Q: What does DFT-r2SCAN give for tetragonal NiO6Sr2Te (I4/m)?
A: The cell volume is 247.0 Å³ and the number of formula units Z is 2.

Task: estimate the PBE+D3(BJ) result for orthorhombic MoNbSe4 (Pmmn).
Answer: conventional cell volume 243.6 Å³ and number of atoms in the cell 12

Task: estimate the HSEsol result for orthorhombic Bi2I4O13 (P212121).
Answer: unit-cell volume (76 atoms) 1161 Å³

Q: What does DFT-r2SCAN give for hexagonal K3S6Se6Ta8Te4 (P-6m2)?
A: The unit-cell volume is 707.9 Å³ and the number of atoms in the cell is 27.

Task: estimate the rVV10 result for C5H5Br5 (P21/c).
Answer: unit cell volume 960.6 Å³ and number of atoms in the cell 60

Task: estimate the PET-OMat-S (machine-learned potential) result for Mn2SbPb (P-6m2).
Answer: unit cell volume (Z = 1) 86.49 Å³ and volume per atom 21.62 Å³

Task: estimate the PET-OMat-S (machine-learned potential) result for orthorhombic AlAsGaN (Pmm2).
Answer: unit cell volume (4 atoms) 66.27 Å³

Q: What does DFT-r2SCAN give for monoclinic As2Cu2MnO8Zn (C2/m)?
A: The unit cell volume (Z = 2) is 317.2 Å³ and the volume per atom is 11.33 Å³.

Task: estimate the DFT-PBE result for orthorhombic NiSn2Sr (Cmcm).
Answer: cell volume V 399.5 Å³ and number of atoms in the cell 16

Q: What does PBE+D3(BJ) give for trigonal Re2SSe2Te (P3m1)?
A: The unit cell volume (6 atoms) is 117.3 Å³.

Q: What does r²SCAN+U give for Na5Ce3O8 (R-3m)?
A: The cell volume (hexagonal axes) is 697.9 Å³ and the number of atoms in the cell is 48.

Q: What does DFT (LDA) give for rhombohedral InNaS2 (R-3m)?
A: The cell volume V (hexagonal axes, Z = 3) is 242.2 Å³ and the volume per atom is 20.18 Å³.

Task: estimate the r²SCANh result for rhombohedral LaNaSSe (R3m).
Answer: cell volume (hexagonal axes, Z = 3) 324.0 Å³

Q: What does DFT (LDA) give for tetragonal AlRh4Zn3 (I4/mmm)?
A: The unit cell volume is 205.5 Å³, the number of formula units Z is 2 and the volume per atom is 12.84 Å³.

Q: What does DFT-PBEsol give for tetragonal Au18HfMn2Ta3 (I4mm)?
A: The cell volume is 824.4 Å³ and the number of atoms in the cell is 48.

Q: What does r²SCAN+D3(BJ) give for monoclinic Ga3InSe4 (Cm)?
A: The unit cell volume is 826.4 Å³ and the number of formula units Z is 4.

Q: What does rev-vdW-DF2 give for hexagonal HfZr2 (P6/mmm)?
A: The cell volume (3 atoms) is 67.25 Å³.

Q: What does MACE-MPA-0 (machine-learned potential) give for tetragonal GeS2 (I-42d)?
A: The unit cell volume (12 atoms) is 304.1 Å³ and the volume per atom is 25.34 Å³.

Task: estimate the DFT-r2SCAN result for KLaO2 (P63/mmc).
Answer: unit cell volume 149.4 Å³, number of formula units Z 2 and volume per atom 18.67 Å³

Q: What does DFT-r2SCAN give for tetragonal GaInN2 (I-42d)?
A: The cell volume V is 213.1 Å³ and the number of formula units Z is 4.

Q: What does DFT-r2SCAN give for tetragonal Al8Cu4Lu (I4/mmm)?
A: The conventional cell volume is 383.8 Å³ and the number of formula units Z is 2.

Task: estimate the DFT-PBEsol result for orthorhombic Cs3Po2TaTe2 (Fmm2).
Answer: conventional cell volume 1528 Å³ and number of atoms in the cell 32

Q: What does MACE-MPA-0 (machine-learned potential) give for La2FeCoO6 (P-1)?
A: The cell volume is 123.5 Å³ and the number of atoms in the cell is 10.

Q: What does DFT-PBEsol give for orthorhombic InN4ScY2 (Cmmm)?
A: The unit cell volume is 210.6 Å³ and the number of atoms in the cell is 16.

Task: estimate the DFT-PBEsol result for tetragonal AgGa2Pd (P4/mmm).
Answer: volume of the unit cell (Z = 1) 61.59 Å³

Task: estimate the DFT-r2SCAN result for tetragonal Ba2ClInO3 (P4/nmm).
Answer: conventional cell volume (Z = 2) 270.6 Å³

Q: What does LAK give for AgIO4 (I41/a)?
A: The volume of the conventional unit cell is 353.6 Å³ and the number of atoms in the cell is 24.

Task: estimate the DFT-r2SCAN result for monoclinic GeKMg3P4Rb (P2).
Answer: unit-cell volume 252.5 Å³ and number of atoms in the cell 10

Task: estimate the r²SCAN+rVV10 result for YBiO3 (P4/nmm).
Answer: volume of the conventional unit cell (10 atoms) 154.8 Å³

Q: What does DFT-r2SCAN give for trigonal As2CsKPb2 (P3m1)?
A: The cell volume V (6 atoms) is 214.7 Å³.

Task: estimate the DFT-r2SCAN result for triclinic Hf5Mg2O12 (P1).
Answer: conventional cell volume (Z = 1) 215.8 Å³

Task: estimate the DFT-r2SCAN result for orthorhombic Ge3Rh5 (Pbam).
Answer: cell volume 226.9 Å³ and number of atoms in the cell 16